{"compound": "Y2MgCu2", "space_group": "P4/mbm", "method": "DFT-r2SCAN", "constant-volume heat capacity at 50 K [J/(mol K)]": 47.5, "constant-volume heat capacity at 100 K [J/(mol K)]": 91.5, "constant-volume heat capacity at 200 K [J/(mol K)]": 114.5, "constant-volume heat capacity at 298 K [J/(mol K)]": 120.0, "constant-volume heat capacity at 600 K [J/(mol K)]": 123.5, "constant-volume heat capacity at 1000 K [J/(mol K)]": 124.5}
{"compound": "olivine-type calcium orthogermanate (Ca2GeO4)", "method": "DFT-r2SCAN", "constant-volume heat capacity at 50 K [J/(mol K)]": 16.8, "constant-volume heat capacity at 100 K [J/(mol K)]": 54.6, "constant-volume heat capacity at 200 K [J/(mol K)]": 107.8, "constant-volume heat capacity at 298 K [J/(mol K)]": 134.4, "constant-volume heat capacity at 600 K [J/(mol K)]": 161.7, "constant-volume heat capacity at 1000 K [J/(mol K)]": 169.4}
{"compound": "hexagonal KPb2(CO3)2F", "space_group": "P63/mmc", "method": "r²SCAN+rVV10", "constant-volume heat capacity at 50 K [J/(mol K)]": 73, "constant-volume heat capacity at 100 K [J/(mol K)]": 138, "constant-volume heat capacity at 200 K [J/(mol K)]": 186, "constant-volume heat capacity at 298 K [J/(mol K)]": 212, "constant-volume heat capacity at 600 K [J/(mol K)]": 259, "constant-volume heat capacity at 1000 K [J/(mol K)]": 281}
{"compound": "BaSrAl4O8", "space_group": "Imm2", "method": "DFT-r2SCAN", "constant-volume heat capacity at 50 K [J/(mol K)]": 43, "constant-volume heat capacity at 100 K [J/(mol K)]": 104, "constant-volume heat capacity at 200 K [J/(mol K)]": 189, "constant-volume heat capacity at 298 K [J/(mol K)]": 244, "constant-volume heat capacity at 600 K [J/(mol K)]": 312, "constant-volume heat capacity at 1000 K [J/(mol K)]": 335}
{"compound": "BaMn2O4(O2)2", "space_group": "Fddd", "method": "DFT-r2SCAN", "constant-volume heat capacity at 50 K [J/(mol K)]": 40, "constant-volume heat capacity at 100 K [J/(mol K)]": 85, "constant-volume heat capacity at 200 K [J/(mol K)]": 158, "constant-volume heat capacity at 298 K [J/(mol K)]": 201, "constant-volume heat capacity at 600 K [J/(mol K)]": 249, "constant-volume heat capacity at 1000 K [J/(mol K)]": 264}
{"compound": "orthorhombic Ca3Ni2O7", "space_group": "Cmc21", "method": "r²SCAN+U", "constant-volume heat capacity at 50 K [J/(mol K)]": 25, "constant-volume heat capacity at 100 K [J/(mol K)]": 92, "constant-volume heat capacity at 200 K [J/(mol K)]": 192, "constant-volume heat capacity at 298 K [J/(mol K)]": 240, "constant-volume heat capacity at 600 K [J/(mol K)]": 282, "constant-volume heat capacity at 1000 K [J/(mol K)]": 293}
{"compound": "Lu2V2O7", "space_group": "P1", "method": "r²SCAN+U", "constant-volume heat capacity at 50 K [J/(mol K)]": 37, "constant-volume heat capacity at 100 K [J/(mol K)]": 92, "constant-volume heat capacity at 200 K [J/(mol K)]": 169, "constant-volume heat capacity at 298 K [J/(mol K)]": 210, "constant-volume heat capacity at 600 K [J/(mol K)]": 254, "constant-volume heat capacity at 1000 K [J/(mol K)]": 266}
{"compound": "rhombohedral Ag6CrF12", "space_group": "R-3", "method": "DFT-r2SCAN", "constant-volume heat capacity at 50 K [J/(mol K)]": 148, "constant-volume heat capacity at 100 K [J/(mol K)]": 272, "constant-volume heat capacity at 200 K [J/(mol K)]": 388, "constant-volume heat capacity at 298 K [J/(mol K)]": 428, "constant-volume heat capacity at 600 K [J/(mol K)]": 462, "constant-volume heat capacity at 1000 K [J/(mol K)]": 469}
{"compound": "hexagonal La3AgSnSe7", "space_group": "P63", "method": "r²SCAN+rVV10", "constant-volume heat capacity at 50 K [J/(mol K)]": 130, "constant-volume heat capacity at 100 K [J/(mol K)]": 227, "constant-volume heat capacity at 200 K [J/(mol K)]": 277, "constant-volume heat capacity at 298 K [J/(mol K)]": 289, "constant-volume heat capacity at 600 K [J/(mol K)]": 296, "constant-volume heat capacity at 1000 K [J/(mol K)]": 299}
{"compound": "MnTa2S6", "space_group": "C2/m", "method": "r²SCAN+rVV10", "constant-volume heat capacity at 50 K [J/(mol K)]": 38.7, "constant-volume heat capacity at 100 K [J/(mol K)]": 98.1, "constant-volume heat capacity at 200 K [J/(mol K)]": 171.0, "constant-volume heat capacity at 298 K [J/(mol K)]": 197.1, "constant-volume heat capacity at 600 K [J/(mol K)]": 216.9, "constant-volume heat capacity at 1000 K [J/(mol K)]": 221.4}
{"compound": "B31 nickel monosilicide (NiSi)", "method": "DFT-r2SCAN", "constant-volume heat capacity at 50 K [J/(mol K)]": 4.8, "constant-volume heat capacity at 100 K [J/(mol K)]": 19.2, "constant-volume heat capacity at 200 K [J/(mol K)]": 36.8, "constant-volume heat capacity at 298 K [J/(mol K)]": 43.2, "constant-volume heat capacity at 600 K [J/(mol K)]": 48.0, "constant-volume heat capacity at 1000 K [J/(mol K)]": 49.2, "measured": "heat capacity 46.3 J/(mol K) (290 to 373 K)"}
{"compound": "rhombohedral InCr2VO6", "space_group": "R3", "method": "r²SCAN+U", "constant-volume heat capacity at 50 K [J/(mol K)]": 15, "constant-volume heat capacity at 100 K [J/(mol K)]": 57, "constant-volume heat capacity at 200 K [J/(mol K)]": 140, "constant-volume heat capacity at 298 K [J/(mol K)]": 185, "constant-volume heat capacity at 600 K [J/(mol K)]": 230, "constant-volume heat capacity at 1000 K [J/(mol K)]": 242}
{"compound": "BaB5O7F3", "space_group": "Cmc21", "method": "DFT-r2SCAN", "constant-volume heat capacity at 50 K [J/(mol K)]": 42, "constant-volume heat capacity at 100 K [J/(mol K)]": 90, "constant-volume heat capacity at 200 K [J/(mol K)]": 163, "constant-volume heat capacity at 298 K [J/(mol K)]": 222, "constant-volume heat capacity at 600 K [J/(mol K)]": 323, "constant-volume heat capacity at 1000 K [J/(mol K)]": 366}
{"compound": "Ba6TeS5", "space_group": "C2/m", "method": "r²SCAN+rVV10", "constant-volume heat capacity at 50 K [J/(mol K)]": 132, "constant-volume heat capacity at 100 K [J/(mol K)]": 229, "constant-volume heat capacity at 200 K [J/(mol K)]": 278, "constant-volume heat capacity at 298 K [J/(mol K)]": 289, "constant-volume heat capacity at 600 K [J/(mol K)]": 296, "constant-volume heat capacity at 1000 K [J/(mol K)]": 299}
{"compound": "trigonal Ba3Fe2NbO9", "space_group": "P-3m1", "method": "r²SCAN+U", "constant-volume heat capacity at 50 K [J/(mol K)]": 51, "constant-volume heat capacity at 100 K [J/(mol K)]": 147, "constant-volume heat capacity at 200 K [J/(mol K)]": 266, "constant-volume heat capacity at 298 K [J/(mol K)]": 315, "constant-volume heat capacity at 600 K [J/(mol K)]": 357, "constant-volume heat capacity at 1000 K [J/(mol K)]": 368}
{"compound": "orthorhombic CuCoSnS4", "space_group": "Imma", "method": "DFT-r2SCAN", "constant-volume heat capacity at 50 K [J/(mol K)]": 30.1, "constant-volume heat capacity at 100 K [J/(mol K)]": 79.8, "constant-volume heat capacity at 200 K [J/(mol K)]": 135.8, "constant-volume heat capacity at 298 K [J/(mol K)]": 154.7, "constant-volume heat capacity at 600 K [J/(mol K)]": 169.4, "constant-volume heat capacity at 1000 K [J/(mol K)]": 172.9}